First-principles data

sX-LDA predicts that 2H-stannic sulfide has a volume of the unit cell of 67.17 Å³, a number of formula units Z of 1 and a volume per atom of 22.39 Å³.
PBEsol predicts that FeV2S4 (#6) has a cell volume of 216.0 Å³ and a number of atoms in the cell of 14.
HISS gives Ti3Y5N8 (#166) a unit cell volume (hexagonal axes) of 584.9 Å³ and a number of atoms in the cell of 48.
r2SCAN gives Hf3Nb3Al2 (Pmmm) a conventional cell volume of 150.3 Å³ and a number of atoms in the cell of 8.
r2SCAN+U+rVV10 gives FeMn5O12 (#12) a cell volume V (Z = 2) of 374.0 Å³.
r2SCANh predicts that Ba8CrZn7As8F8 (I-4m2) has a conventional cell volume (Z = 2) of 1375 Å³.
r2SCAN+rVV10 gives PbSi3Te4 (#160) a unit cell volume (hexagonal axes) of 694.6 Å³ and a number of formula units Z of 3.
r2SCAN+rVV10 gives USr4N4 (#12) a cell volume V (Z = 2) of 406.4 Å³.
LDA predicts that AlBP2 (#187) has a unit cell volume of 196.7 Å³ and a number of formula units Z of 3.
PET-MAD-S 1.6 (machine-learned potential) predicts that ZrInCsF6 (#5) has a unit-cell volume of 417.9 Å³ and a number of atoms in the cell of 18.
vdW-DF gives PbCl2F (#139) a unit cell volume (16 atoms) of 569.5 Å³ and a volume per atom of 35.59 Å³.
LAK predicts that GaTi3N (#221) has a cell volume (5 atoms) of 70.96 Å³.
r2SCAN predicts that ordered K2Si0.5Ge0.5As2 (#23) has a conventional cell volume of 605.1 Å³ and a number of atoms in the cell of 20.
rSCAN predicts that PbTlTeCl (#160) has a cell volume V (hexagonal axes) of 415.7 Å³ and a number of formula units Z of 3.
r2SCAN gives BaSrZnF6 (P-31c) a conventional cell volume (Z = 2) of 322.7 Å³.
PET-OMAD-S (machine-learned potential) predicts that Li5Na (#189) has a cell volume of 137.6 Å³ and a number of formula units Z of 1.
PBEsol gives AlCuCo (#107) a unit cell volume of 69.19 Å³ and a number of formula units Z of 2.
r2SCAN gives ordered Sn0.25Si0.75Se2 (#5) a cell volume V (24 atoms) of 673.3 Å³.
PBEsol predicts that NiAs-type chromium monoantimonide (#194) has a unit cell volume (4 atoms) of 77.68 Å³ and a volume per atom of 19.42 Å³.
PBE gives Zn3S2Se (P3m1) a cell volume V of 127.8 Å³, a number of formula units Z of 1 and a volume per atom of 21.29 Å³.
MACE-MPA-0 (machine-learned potential) predicts that Zr2Hf3N5 (#139) has a volume of the conventional unit cell of 237.9 Å³ and a number of formula units Z of 2.
PBEsol gives Sn2AuLi (#164) a unit cell volume of 87.04 Å³, a number of atoms in the cell of 4 and a volume per atom of 21.76 Å³.
rVV10 predicts that TeOF2 (P1) has a cell volume of 63.06 Å³ and a number of formula units Z of 1.
r2SCAN predicts that La3RhCu2In3 (P-62m) has a unit cell volume of 211.5 Å³ and a number of formula units Z of 1.
r2SCAN+rVV10 predicts that PbAg2PI (#156) has a cell volume of 131.7 Å³ and a number of formula units Z of 1.
r2SCAN predicts that titanium(IV) carbonate (#14) has a unit cell volume (18 atoms) of 209.2 Å³.
PBE gives Sc3InO6 (#6) a volume of the unit cell of 127.8 Å³, a number of atoms in the cell of 10 and a volume per atom of 12.78 Å³.
r2SCAN predicts that InNaSi2O6 (#15) has a conventional cell volume of 466.0 Å³ and a number of formula units Z of 4.
r2SCAN gives BaLaB2O6 (#148) a volume of the unit cell (hexagonal axes, Z = 3) of 469.5 Å³.
r2SCAN+rVV10 predicts that TiZrSe4 (#10) has a cell volume V of 143.6 Å³, a number of formula units Z of 1 and a volume per atom of 23.93 Å³.
HSE06 gives HfLi2N2 (#164) a conventional cell volume (Z = 1) of 48.81 Å³.
SevenNet-0+D3(BJ) (machine-learned potential) predicts that Ti2SnPb3O9 (#65) has a volume of the unit cell of 384.7 Å³, a number of atoms in the cell of 30 and a volume per atom of 12.82 Å³.